{"compound": "YPdP", "space_group": "P6_3/mmc", "method": "r2SCAN", "bare conduction-electron plasma energy E_p [eV]": 2.86, "minimum principal-axis bare plasma energy ħω_p,min [eV]": 2.05, "ħω of the lowest plasmon [eV]": 16.86, "solar absorptance α_s (opaque) [%]": 55, "luminous transmittance of a 10 nm thick film [%]": 27, "spectral width of the indefinite-permittivity range [eV]": 0.17}
{"compound": "MnInAlTe4", "space_group": "I-4", "method": "r2SCAN+rVV10 shifted to the HSE06 gap", "calculated absorption edge offset above E_g [eV]": 0.28, "energy at which direct absorption first reaches 10 per micrometre [eV]": 2.71, "linear absorption coefficient (direct transitions, 589 nm) [per μm]": 0.00, "ideal PCE at 0.5 μm absorber thickness (direct transitions only) [%]": 15.6}
{"compound": "CsLi2Sb", "space_group": "Pmmn", "method": "the RPA on formation and cohesion (on r2SCAN's orbitals)", "energy of formation from the elements within the RPA [eV/atom]": -0.702}
{"compound": "LaAg2PuO2Te2", "space_group": "P4mm", "method": "r2SCAN", "in-plane (ab) electron effective mass [m0]": 12}
{"compound": "NbAs (niobium arsenide)", "space_group": "Pnma", "method": "r2SCAN", "formation energy from the elements [eV/atom]": -0.72}
{"compound": "rock-salt rubidium chloride", "space_group": "Fm-3m", "system": "hole carriers", "method": "r2SCAN+SOC", "thermopower at 300 K for a doping level of 1e+18 cm⁻³ [uV/K]": 749, "thermopower at 300 K for a doping level of 1e+19 cm⁻³ [uV/K]": 551, "thermopower at 300 K for a doping level of 1e+20 cm⁻³ [uV/K]": 357, "thermopower at 300 K for a doping level of 1e+21 cm⁻³ [uV/K]": 186}
{"compound": "Ni2Al2Si", "space_group": "Pmmn", "method": "r2SCAN", "mean Bader basin volume V_Bader of Ni [Å3]": 18.5, "mean Bader basin volume V_Bader of Al [Å3]": 6.5, "mean Bader basin volume V_Bader of Si [Å3]": 14.9}
{"compound": "cristobalite-type boron arsenate", "system": "antisite As on the B sublattice (As_B)", "method": "r2SCAN with HSE06 band edges", "remark": "further charges may be stable", "zero-phonon line for electron capture in charge state +1 [eV]": 3.80, "Franck-Condon shift d_FC for capture of an electron by a center of charge +1 [eV]": 1.52, "average phonon energy ⟨ħω⟩ for electron trapping at a defect of charge +1 [meV]": 78, "classical barrier for electron capture by multiphonon emission at a center of charge +1 [eV]": 0.85, "PL band maximum ħω_max for radiative capture of a CBM electron in charge state +1 [eV]": 2.28, "full width at half maximum of the emission band at 300 K for electron capture at charge +1 [eV]": 0.85}
{"compound": "Sc2GeTe4", "space_group": "C2/m", "system": "F-for-Te substitution (F_Te), site 4i at 0.12 0 0.46, in the growth that favours it most", "method": "r2SCAN+rVV10 with HSE06 band edges", "E_form (E_F at midgap) [eV]": 1.38}
{"compound": "Na2CaPuCl8", "space_group": "P2/m", "method": "r2SCAN+U", "average partial charge on sodium by Bader partitioning [e]": 0.89, "average partial charge on calcium by Bader partitioning [e]": 1.61, "average partial charge on plutonium by Bader partitioning [e]": 2.32, "average partial charge on chlorine by Bader partitioning [e]": -0.71}
{"compound": "LuScIn2N4", "space_group": "I4/mmm", "system": "at 8 GPa", "method": "HSE06", "calculated smallest valence-to-conduction band gap at the same k-point [eV]": 1.685}
{"compound": "Sr3Cu2O6", "space_group": "I4/mmm", "method": "r2SCAN", "net magnetization [μB per atom]": 0.00}